DFT results

| crystal | symmetry | system | theory | remark | result |
|---|---|---|---|---|---|
| tetragonal La2Cu2O2TeS | P4mm | V_O | r2SCAN with HSE06 band edges | further charges may be stable | transition level above valence band (+2/+1) 0.66 eV; transition level below conduction band (+2/+1) 1.64 eV; transition level above valence band (+1/0) 1.60 eV; transition level below conduction band (+1/0) 0.70 eV |
| Heusler VNi2Al | - | - | HISS | - | density of states within about 0.2 eV of the Fermi level 0.431 states/eV per atom; mean Fermi velocity 4.682 10⁵ m/s |